At the r2SCAN+rVV10 level, Au(100) on a CuAl(001) substrate shows an ideal work of separation of 3.18 J m⁻², a d$_{min}$ (film–substrate) of 2.54 angstrom and a ΔΦ (Au relative to CuAl) of 1.13 eV.
According to r²SCAN, InGa$_4$Sn [P6/mmm] has a per-atom electron population of the occupied Ga(4p) states of 2.1, an occupied Ga 4p band center relative to the Fermi level of -3.84 eV, a per-atom electron population of the occupied Sn(5s) states of 1.6, an occupied Sn 5s band center relative to the Fermi level of -6.12 eV, a per-atom electron population of the occupied Sn(5p) states of 1.9 and an occupied Sn 5p band center relative to the Fermi level of -3.00 eV.
At the vdW-DF-cx level, YS [F-43m] shows a calculated bandgap energy of 0.00 eV. As measured, YS (Fm-3m) has a band gap of 0 eV (a metal, no gap).
According to r2SCAN+rVV10, monolayer InSe on Ru(10-10) (remark: the sheet didn't stay whole) has an unrelaxed W$_{sep}$ of 3.87 J m⁻², a monolayer–substrate separation of 1.84 angstrom, a contact work function of 4.86 eV and a shift of the vacuum level caused by the 2D overlayer of 0.350 eV.
At the r²SCAN level, Na2In3Ge [Cm] shows a K$_0$ of 34 GPa.
At the PET-OMAD-S (machine-learned potential) level, Zn$_6$Te$_5$S [P31m] shows a polycrystalline shear modulus in the Voigt-Reuss-Hill approximation of 24.02 GPa, a Hill Young's modulus E$_H$ of 62.48 GPa, a frequency of the highest optical mode at Γ in the computed cell of 290.7 1/cm, an E$_{mix}$ (ref. ZnTe and ZnS, both P63mc) of 19.28 meV per atom, a Poisson's ratio (Voigt–Reuss–Hill average) of 0.301 and a v$_L$ (polycrystal) of 3.887 km/s.
At the HSE06 level, Se_Ge at the NiGe(001)/Ge(001) interface (at a coverage of 1.03 × 10¹⁴ atoms cm⁻²) (remark: a nearly equal site gives another shift; the Fermi level reaches a band edge; an idealized interface; the same calculation in r2SCAN failed its lab check) shows a barrier height for electrons (Φ$_B$,n) of 0.50 eV and a Schottky barrier height for holes of 0.24 eV.
According to r²SCAN, Zn$_5$GaAl$_6$ [P2/m] has an interband ε$_2$ at 0.5 eV of 76, an interband ε$_2$ at 0.75 eV of 31, an interband ε$_2$ at 1 eV of 19, an interband ε$_2$ at 1.25 eV of 12, an interband ε$_2$ at 1.5 eV of 12 and an interband ε$_2$ at 2 eV of 36.
According to r²SCAN, VRhPt [C2/m] has a per-atom electron population of the occupied V(3d) states of 3.8, an occupied V 3d band center relative to the Fermi level of -2.36 eV, a per-atom electron population of the occupied Rh(4d) states of 8.2, an occupied Rh 4d band center relative to the Fermi level of -3.08 eV, a per-atom electron population of the occupied Pt(5d) states of 8.9 and an occupied Pt 5d band center relative to the Fermi level of -4.05 eV.
According to r2SCAN+rVV10, TlCeZnSe$_3$ [Cmcm] has a modulus of the Ce atomic spin moment with SO coupling of 1.00 μ_B.
At the r2SCAN+SOC level, the Au$_2$SnSb(11$\bar{2}$0) surface [R$\bar{3}$m] (6.1 Å thick) (remark: doubtful: it includes the strain energy of another functional's geometry) shows a surface energy of 0.62 J m⁻².
According to r²SCAN, La2YIr4Ge3 [P-4m2] has a NN Ir–Ge separation of 2.48 angstrom, a NN Y–Ir separation of 2.77 angstrom and a NN La–Ir separation of 3.21 angstrom.